DFT results

r²SCAN run on orthorhombic F₅In₃O₂ (Pnma, No. 62), for T = 300 K finished: phonon thermal conductivity = 3.0 W/(m·K), phonon thermal conductivity of the isotopically pure crystal = 3.1 W/(m·K), polycrystalline lattice thermal conductivity (100 nm grain size) = 2.6 W/(m·K), phononic thermal diffusivity = 1.0 mm²/s, volumetric heat capacity at constant volume = 2.95 MJ/(m³ K), anharmonic phonon linewidth as a percentage of phonon frequency (weighted by heat capacity) = 3.4
r²SCAN+rVV10 run on monoclinic As₂Te₅ (C2/m, No. 12), for T = 600 K (remark: metallic, and in good metals electrons carry most of the heat; the lattice part leaves out scattering by electrons, so may be too high) finished: phonon thermal conductivity = 0.70 W/(m·K), phonon thermal conductivity of the isotopically pure crystal = 0.70 W/(m·K), polycrystalline lattice thermal conductivity (100 nm grain size) = 0.63 W/(m·K), phononic thermal diffusivity = 0.53 mm²/s, volumetric heat capacity at constant volume = 1.32 MJ/(m³ K), anharmonic phonon linewidth as a percentage of phonon frequency (weighted by heat capacity) = 5.9
r²SCAN run on CaScIrO6 (P-31c), at 600 K finished: phonon thermal conductivity = 2.3 W/(m·K), phonon thermal conductivity of the isotopically pure crystal = 2.3 W/(m·K), polycrystalline lattice thermal conductivity (100 nm grain size) = 1.9 W/(m·K), phononic thermal diffusivity = 0.79 mm²/s, volumetric heat capacity at constant volume = 2.95 MJ/(m³ K), anharmonic phonon linewidth as a percentage of phonon frequency (weighted by heat capacity) = 4.8
r²SCAN+U run on trigonal MgMnO₆Te (P312, No. 149), for T = 600 K finished: lattice thermal conductivity κL in the a direction = 7.4 W/(m·K), b-direction phonon thermal conductivity kph = 7.4 W/(m·K), c-axis lattice thermal conductivity = 3.2 W/(m·K)